Calculated properties

At the DFT-HSE06 level, ZnBa2B6O12 (#2) shows a high-frequency dielectric constant of 2.69, a refraction index of 1.64, a refractive index anisotropy (Δn) of 0.117, a reflectance R (hν < E$_g$) of 0.059 and an electronic contribution to the polarizability of 22.3 Å³ per formula unit.